Simulation summary

r2SCAN+U shifted to the HSE06 gap run on hexagonal RbNiF3 (P63/mmc) finished: long-wavelength refractive index = 1.53, clamped-ion dielectric permittivity ε(∞) = 2.35, refractive index at 589 nm = 1.54, birefringence Δn at long wavelengths = 0.005, Δn at 589 nm = 0.006, constringence = 74
r2SCAN+rVV10 shifted to the HSE06 gap run on C3H3F3N4 (#14) finished: long-wavelength refractive index = 1.60, clamped-ion dielectric permittivity ε(∞) = 2.56, refractive index at 589 nm = 1.62, birefringence Δn at long wavelengths = 0.239, Δn at 589 nm = 0.256, constringence = 43